Simulation summary

Crystal & Space group & Theory & Result \\
\hline
Y$_{2}$NiIr$_{2}$ & Immm & r2SCAN & elastic constant (C11) 220 GPa; elastic constant (C12) 141 GPa; elastic constant (C13) 83.7 GPa; elastic constant (C22) 248 GPa; elastic constant (C23) 91.1 GPa; elastic constant (C33) 219 GPa \\
La2YSb3 & Immm & r2SCAN+rVV10 & elastic constant (C44) 22.5 GPa; elastic constant (C55) 64.5 GPa; elastic constant (C66) 22.9 GPa \\
Y$_{2}$PdSn$_{6}$ & Cmmm & r2SCAN & elastic constant (C44) 38.2 GPa; elastic constant (C55) 49.7 GPa; elastic constant (C66) 42.7 GPa \\
Ag3In2SbSe6 & P-3m1 & r2SCAN & elastic constant (C11) 108 GPa; elastic constant (C12) 47.9 GPa; elastic constant (C13) 43.9 GPa; elastic constant (C33) 83.1 GPa; elastic constant (C44) 15.7 GPa; elastic constant (C14) -7.3 GPa \\
K$_{2}$Mg$_{2}$Si$_{2}$O$_{7}$ & P$\bar{3}$1m & r2SCAN & elastic constant (C11) 230 GPa; elastic constant (C12) 69.9 GPa; elastic constant (C13) 49.5 GPa; elastic constant (C33) 309 GPa; elastic constant (C44) 70.6 GPa; elastic constant (C15) 17.2 GPa \\
L12-ordered AgAu$_{3}$ & - & r2SCAN & elastic constant (C11) 159 GPa; elastic constant (C12) 131 GPa; elastic constant (C44) 32.4 GPa \\
CoSbAs & P21/c & r2SCAN & elastic constant (C11) 255 GPa; elastic constant (C12) 52.6 GPa; elastic constant (C13) 64.4 GPa; elastic constant (C22) 289 GPa; elastic constant (C23) 47.5 GPa; elastic constant (C33) 248 GPa \\
CaAuAl & Pnma & r2SCAN & elastic constant (C44) 54.8 GPa; elastic constant (C55) 24.3 GPa; elastic constant (C66) 27.3 GPa \\
MnInCr2O6 & P1 & r2SCAN+U & elastic constant (C45) -2.7 GPa; elastic constant (C46) 9.7 GPa; elastic constant (C56) -6.0 GPa \\
Heusler ScPd$_{2}$Sn & Fm$\bar{3}$m & r2SCAN & elastic constant (C11) 160 GPa; elastic constant (C12) 126 GPa; elastic constant (C44) 63.8 GPa \\
Sr$_{2}$Sb$_{2}$S$_{5}$ & P2$_{1}$/c & r2SCAN+rVV10 & elastic constant (C11) 60.2 GPa; elastic constant (C12) 14.0 GPa; elastic constant (C13) 17.8 GPa; elastic constant (C22) 71.6 GPa; elastic constant (C23) 14.4 GPa; elastic constant (C33) 57.6 GPa \\
ZnS & P3m1 & r2SCAN & elastic constant (C11) 130 GPa; elastic constant (C12) 59.9 GPa; elastic constant (C13) 45.1 GPa; elastic constant (C33) 147 GPa; elastic constant (C44) 30.6 GPa; elastic constant (C14) 0.0 GPa \\
Pb$_{3}$O(OH)$_{2}$I$_{2}$ & C2/m & r2SCAN & elastic constant (C46) -0.9 GPa \\
V$_{3}$S$_{4}$ & C2/m & r2SCAN & elastic constant (C46) 11.8 GPa \\
La$_{3}$Si$_{4}$ & Immm & r2SCAN & elastic constant (C44) 46.5 GPa; elastic constant (C55) 40.1 GPa; elastic constant (C66) 74.6 GPa \\
AgCrF$_{6}$ & P$\bar{1}$ & r2SCAN+U & elastic constant (C45) -1.1 GPa; elastic constant (C46) -7.4 GPa; elastic constant (C56) -15.0 GPa \\
MgTiSiO$_{5}$ & Cc & r2SCAN & elastic constant (C11) 171 GPa; elastic constant (C12) 85.5 GPa; elastic constant (C13) 66.4 GPa; elastic constant (C22) 305 GPa; elastic constant (C23) 92.0 GPa; elastic constant (C33) 149 GPa \\
ZrTaNb$_{2}$Co$_{2}$ & Fmm2 & r2SCAN & elastic constant (C44) 41.5 GPa; elastic constant (C55) 53.6 GPa; elastic constant (C66) 52.5 GPa \\
Nb$_{6}$Mo & C2/m & r2SCAN & elastic constant (C11) 253 GPa; elastic constant (C12) 147 GPa; elastic constant (C13) 152 GPa; elastic constant (C22) 272 GPa; elastic constant (C23) 140 GPa; elastic constant (C33) 261 GPa \\
Y2Cl3 & C2/m & r2SCAN+rVV10 & elastic constant (C44) 18.3 GPa; elastic constant (C55) 21.6 GPa; elastic constant (C66) 26.8 GPa; elastic constant (C15) 6.0 GPa; elastic constant (C25) 4.3 GPa; elastic constant (C35) 12.2 GPa \\
Ba$_{2}$CrO$_{3}$F & P4/nmm & r2SCAN+U & elastic constant (C11) 193 GPa; elastic constant (C12) 72.2 GPa; elastic constant (C13) 58.5 GPa; elastic constant (C33) 119 GPa; elastic constant (C44) 30.2 GPa; elastic constant (C66) 78.7 GPa \\
CrSnSeF$_{2}$ & P4/mmm & r2SCAN & elastic constant (C11) 162 GPa; elastic constant (C12) 77.5 GPa; elastic constant (C13) 31.4 GPa; elastic constant (C33) 64.8 GPa; elastic constant (C44) 15.1 GPa; elastic constant (C66) 72.0 GPa \\
HfZrRh2Bi2 & Pm & r2SCAN & elastic constant (C44) 56.0 GPa; elastic constant (C55) 56.0 GPa; elastic constant (C66) 58.3 GPa; elastic constant (C15) 0.0 GPa; elastic constant (C25) 0.0 GPa; elastic constant (C35) 0.0 GPa \\
MgCdSe$_{2}$ & P3m1 & r2SCAN+rVV10 and r2SCAN & elastic constant (C11) 73.6 GPa; elastic constant (C12) 44.7 GPa; elastic constant (C13) 37.8 GPa; elastic constant (C33) 81.3 GPa; elastic constant (C44) 13.2 GPa; elastic constant (C14) -0.1 GPa \\
Ba$_{3}$CuAg & C2/m & r2SCAN+rVV10 & elastic constant (C46) 0.0 GPa \\
Hf$_{2}$GeSb & P6$_{3}$/mmc & r2SCAN & elastic constant (C11) 169 GPa; elastic constant (C12) 71.6 GPa; elastic constant (C13) 92.0 GPa; elastic constant (C33) 188 GPa; elastic constant (C44) 108 GPa \\
Ta$_{5}$VRu$_{6}$ & Immm & r2SCAN & elastic constant (C44) 105 GPa; elastic constant (C55) 151 GPa; elastic constant (C66) 79.8 GPa \\
La$_{8}$CuZn$_{2}$ & C2/m & r2SCAN & elastic constant (C46) -1.2 GPa \\
Co2(OH)3Cl & C2/m & r2SCAN+U & elastic constant (C46) 4.7 GPa \\
Mo$_{2}$N & R$\bar{3}$m & r2SCAN & elastic constant (C11) 466 GPa; elastic constant (C12) 278 GPa; elastic constant (C13) 224 GPa; elastic constant (C33) 547 GPa; elastic constant (C44) 95.2 GPa; elastic constant (C14) -41.6 GPa \\
YIrSb & P$\bar{6}$2m & r2SCAN & elastic constant (C11) 214 GPa; elastic constant (C12) 99.8 GPa; elastic constant (C13) 95.4 GPa; elastic constant (C33) 173 GPa; elastic constant (C44) 67.7 GPa \\
GeSi & C2/m & r2SCAN & elastic constant (C46) 0.6 GPa \\